r²SCAN+rVV10 gives the (100) CsBe$_2$BS$_4$ surface (Ima2) a surface ionization energy of 2.98 eV.
DFT (PBEsol) predicts that the (11$\bar{2}$0) ordered Cd$_{0.5}$Hg$_{0.5}$Se surface (P3m1) (thickness t = 8.7 Å) has a surface ionization energy of 5.61 eV.
r²SCAN+rVV10 predicts that the (100) CuReO$_4$ surface (I$\bar{4}$) has a surface ionization energy of 6.27 eV.
PBE+D3(BJ) gives the (11$\bar{2}$0) CaFCl surface (P6$_3$/mmc) (thickness t = 3.9 Å) a surface ionization energy of 7.86 eV.